crystal & symmetry & theory & result \\
\hline
CeSnTe$_{4}$Tl$_{2}$ & P2/m, No. 10 & DFT-HSE06 & max. abs. magnetic moment per Ce atom (within atomic spheres) 1.01 μB \\
BrCeO$_{2}$Sr & Cmc2$_{1}$, No. 36 & DFT-HSE06 & max. abs. magnetic moment per Ce atom (within atomic spheres) 0.92 μB \\
O$_{4}$SrV$_{2}$ & Pmmn, No. 59 & DFT-HSE06 & max. abs. magnetic moment per V atom (within atomic spheres) 1.51 μB \\
AgNiO$_{8}$S$_{2}$ & C2/m, No. 12 & DFT-HSE06 & max. abs. magnetic moment per Ni atom (within atomic spheres) 1.75 μB; max. abs. magnetic moment per Ag atom (within atomic spheres) 0.54 μB \\
CrBr$_{2}$·2H$_{2}$O & C2/m, No. 12 & DFT-HSE06 & max. abs. magnetic moment per Cr atom (within atomic spheres) 3.13 μB \\
Ag$_{2}$Br$_{8}$SnTl & P-1, No. 2 & DFT-HSE06 & max. abs. magnetic moment per Br atom (within atomic spheres) 0.27 μB; max. abs. magnetic moment per Ag atom (within atomic spheres) 0.11 μB \\
Cl$_{6}$KPbV & P312, No. 149 & DFT-HSE06 & max. abs. magnetic moment per V atom (within atomic spheres) 1.76 μB \\
CoNb$_{2}$O$_{9}$Ra$_{3}$ & P-3m1, No. 164 & DFT-HSE06 & max. abs. magnetic moment per Co atom (within atomic spheres) 2.68 μB \\